{"compound": "HfTa3Mn4", "space_group": "P4/mmm", "method": "r2SCAN", "magnetic polarization J [T]": 0.023, "spin polarisation at the Fermi level [%]": -44}